Simulation summary

crystal, symmetry, functional, result
Zr2Nb2C3, R-3m, r2SCAN meta-GGA, unit cell volume (hexagonal axes) 284.6 Å³; number of atoms in the cell 21; volume per atom 13.55 Å³
orthorhombic YVCo₃, Pmmn, r2SCAN meta-GGA, unit cell volume (30 atoms) 459.6 Å³
orthorhombic Ca₂NbO₄Cl, Pbcm, r2SCAN meta-GGA, unit cell volume 531.2 Å³; number of formula units Z 4
tetragonal HfNi₂Si₂, I4/mmm, SevenNet-0 (machine-learned potential), unit cell volume 135.9 Å³; number of atoms in the cell 10; volume per atom 13.59 Å³
monoclinic RbTlIn₂TeSe₃, C2, r2SCAN+rVV10, unit cell volume (16 atoms) 483.8 Å³
hexagonal ScVB₄, P6/mmm, LAK, unit cell volume (6 atoms) 53.54 Å³; volume per atom 8.924 Å³
Mg4As2Se, P-6m2, PBEsol+SOC, unit cell volume 189.6 Å³; number of formula units Z 1
MoFeIr2, P4/mmm, DFT (PBEsol), unit cell volume 53.25 Å³; number of atoms in the cell 4; volume per atom 13.31 Å³